{"formula": "Cd(NH3)2I2", "sg": "C2/m", "xc": "r2SCAN+rVV10", "hole mass (along c) [m_e]": 0.51, "hole mass (along b) [m_e]": 1.9, "hole mass (along a) [m_e]": 4.0}
{"formula": "chalcopyrite copper iron sulfide(110) surface", "case": "terminated by CuFeS2 over CuFeS2", "xc": "r2SCAN", "surface energy [J/m2]": 0.67}
{"formula": "BiMnCrO6", "sg": "P42nm", "xc": "r2SCAN+U", "electron mass (in the ab plane) [m_e]": 0.53, "electron mass (along c) [m_e]": 0.78}
{"formula": "ordered Hf1.5Zr0.5BS", "sg": "P3m1", "xc": "MACE-MPA-0 (machine-learned potential)", "lowest optical phonon at the zone centre (negative if imaginary) [cm⁻¹]": 63.84}